{"compound": "Zr6ZnPb2", "space_group": "P-62m", "method": "linear response in r²SCAN", "λ_e-ph": 0.50}
{"compound": "Al4C5Ta2", "space_group": "R-3m", "method": "linear response in r²SCAN", "λ_e-ph": 0.94}
{"compound": "Al2CY6", "space_group": "Fm-3m", "system": "spin-orbit: if heavy", "method": "linear response in r²SCAN", "λ_e-ph": 0.44}